Simulation summary

r2SCAN meta-GGA run on Ag9GaSe6 in P213 finished: centre of gravity of the occupied Se 4p states with respect to the top of the valence band = -2.81 eV
r2SCAN+rVV10 run on CsTlGeBr2Cl2 in I4mm, no. 107 finished: centre of gravity of the occupied Ge 4s states with respect to the top of the valence band = -6.74 eV, occupation n_4p per Ge atom = 1.6, occupation n_4p per Br atom = 5.5, centre of gravity of the occupied Br 4p states with respect to the top of the valence band = -2.51 eV, occupation n_3p per Cl atom = 5.4, centre of gravity of the occupied Cl 3p states with respect to the top of the valence band = -3.69 eV
r2SCAN+rVV10 run on Rb3ThCl7 in Cm, no. 8 finished: centre of gravity of the occupied Cl 3p states with respect to the top of the valence band = -1.50 eV
r2SCAN+rVV10 run on RbKYb2P2 in P4mm, no. 99 finished: centre of gravity of the occupied Yb 4f states with respect to the top of the valence band = -0.08 eV, occupation n_3p per P atom = 4.2, centre of gravity of the occupied P 3p states with respect to the top of the valence band = -2.70 eV
r2SCAN+U run on Cs2RbUCl6 in Pmmn finished: centre of gravity of the occupied U 5f states with respect to the top of the valence band = -0.11 eV, occupation n_3p per Cl atom = 5.6, centre of gravity of the occupied Cl 3p states with respect to the top of the valence band = -4.10 eV
r2SCAN+rVV10 run on SrEuH2I2 in P4mm finished: centre of gravity of the occupied I 5p states with respect to the top of the valence band = -4.15 eV
r2SCAN+U run on Rb2PuHCl6 in P-1 finished: centre of gravity of the occupied H 1s states with respect to the top of the valence band = -6.90 eV, occupation n_3p per Cl atom = 5.5, centre of gravity of the occupied Cl 3p states with respect to the top of the valence band = -2.60 eV
r2SCAN+rVV10 run on KCdScBr6 in P-31c, no. 163 finished: centre of gravity of the occupied Br 4p states with respect to the top of the valence band = -1.24 eV
r2SCAN+rVV10 run on CsTlTcCl6 in P-31c, no. 163 finished: centre of gravity of the occupied Tc 4d states with respect to the top of the valence band = -2.87 eV, occupation n_3p per Cl atom = 5.4, centre of gravity of the occupied Cl 3p states with respect to the top of the valence band = -2.11 eV
r2SCAN+U+rVV10 run on NaMnIn2Cl5 in Cmc21 finished: centre of gravity of the occupied Cl 3p states with respect to the top of the valence band = -3.10 eV
r2SCAN+rVV10 run on GaPoI in Pnnm finished: centre of gravity of the occupied I 5p states with respect to the top of the valence band = -1.82 eV
r2SCAN+rVV10 run on Ba6Zn6ZrS14 in I4/mcm finished: centre of gravity of the occupied S 3p states with respect to the top of the valence band = -1.97 eV
r2SCAN+rVV10 run on KLiCeBr6 in P-31c, no. 163 finished: centre of gravity of the occupied Br 4p states with respect to the top of the valence band = -0.93 eV
r2SCAN+U run on KCeCu2Cl8 in P-1 finished: centre of gravity of the occupied Cu 3d states with respect to the top of the valence band = -1.63 eV, occupation n_3p per Cl atom = 5.4, centre of gravity of the occupied Cl 3p states with respect to the top of the valence band = -2.84 eV
r2SCAN+rVV10 run on In4As3P in Pmm2, no. 25 finished: centre of gravity of the occupied As 4p states with respect to the top of the valence band = -2.53 eV, occupation n_3p per P atom = 3.8, centre of gravity of the occupied P 3p states with respect to the top of the valence band = -2.81 eV
r2SCAN+rVV10 run on Li4MnSn2Se7 in Cc, no. 9 finished: centre of gravity of the occupied Se 4p states with respect to the top of the valence band = -1.84 eV